Simulation summary

| Formula | Space group | Functional | Remark | Magnetic moment [μB/formula unit] |
|---|---|---|---|---|
| TlBiF4 | P2_1/m | r2SCAN+rVV10 | - | 0.00 |
| NaSr2NI2 | P-3m1 | r²SCAN | - | 0.00 |
| Ba2SrV3O9 | P1 | PBE+U | another spin order may be lower | 3.0 |
| MnTaNb2S6 | C2221 | r2SCAN+rVV10 | the magnetic order is undecided | 0.00 |
| FeCo2Pd3 | Cmmm | r²SCAN | - | 8.3 |
| TbRu2CP | Cmcm | OFR2 | other calculations of this phase find no net moment | 5.95 |
| KRuIO6 | P312 | r²SCAN | - | 2.00 |
| BaV2F8 | C2/m | r2SCAN+U | - | 0.00 |
| NiAg4O | R3m | r²SCAN | - | 0.00 |
| MoSb7As24Te48 | Cm | r2SCAN+rVV10 | the magnetic order is undecided | 3.00 |
| ScTiCo2Si2 | P2_1/m | r²SCAN | - | 0.07 |
| ScTiN | R-3m | r²SCAN | the magnetic order is undecided | 0.00 |
| Lu2BeO4 | I4/mmm | HSE06 | - | 0.00 |
| Mg2Mn5GeC2 | P4/mbm | PBE | another spin order may be lower | 8.53 |
| Hg2Te | P21 | r2SCAN+rVV10 | - | 0.00 |
| Fe3Co2Ni | P2/m | PBE | another spin order may be lower | 12.35 |